* TaW (space group Pm-3m): r2SCAN+SOC ΔEf -0.08 eV per atom
* Cu1 Ir1 Sn4 (space group P4/mmm, no. 123): DFT (r2SCAN) ΔEf -0.10 eV per atom
* Cu2 Pd1 Sb2 (space group P21/c, no. 14): r2SCAN+rVV10 ΔEf -0.09 eV per atom
* chalcopyrite AgGaSe2 (space group I-42d): HSEsol ΔEf -0.56 eV per atom; vs experimental value: formation enthalpy = -239.4 kJ/mol (298 K, EMF)
* Ag1 F6 Ir1 Na1 (space group P-31c, no. 163): DFT (r2SCAN) ΔEf -1.91 eV per atom
* Co1 Cu1 Pt6 (space group P4/mmm, no. 123): DFT (r2SCAN) ΔEf -0.14 eV per atom
* As2 Cs5 Cu1 (space group R-3m, no. 166): PET-OMat-S+D3(BJ) (machine-learned potential) ΔEf -0.30 eV per atom
* Cu1 Mo2 Pt1 (space group Pmm2, no. 25): RPA@r2SCAN ΔEf -0.07 eV per atom
* Pt4 Sb4 Zr3 (space group I-42m, no. 121): PET-OMat-S (machine-learned potential) ΔEf -0.86 eV per atom
* Hf4 N6 Nb1 Ti1 (space group P3m1, no. 156): DFT-PBEsol ΔEf -1.85 eV per atom
* NASICON-type CuTi2(PO4)3: DFT (r2SCAN) ΔEf -2.56 eV per atom
* Au7 Ca13 (space group R-3, no. 148): DFT (r2SCAN) ΔEf -0.55 eV per atom